With r²SCAN, we obtain for Cu<sub>4</sub>PtLa in P-6m2, no. 187 a DOS at E<sub>F</sub> with SOC of 0.43 per eV per atom and a spin-orbit-corrected cohesive energy E<sub>coh</sub> of 4.47 eV/atom. With r²SCAN, we obtain for Al<sub>2</sub>Sr<sub>3</sub>SbO<sub>9</sub> in P-3m1, no. 164 a DOS at E<sub>F</sub> with SOC of 0.23 per eV per atom. With r²SCAN, we obtain for Zn<sub>2</sub>Ir<sub>2</sub>Ti<sub>3</sub> in Cmmm, no. 65 a DOS at E<sub>F</sub> with SOC of 0.69 per eV per atom and a spin-orbit-corrected cohesive energy E<sub>coh</sub> of 4.81 eV/atom. With r²SCAN, we obtain for HfIr2Cu in P4/mmm a DOS at E<sub>F</sub> with SOC of 0.89 per eV per atom and a spin-orbit-corrected cohesive energy E<sub>coh</sub> of 6.31 eV/atom.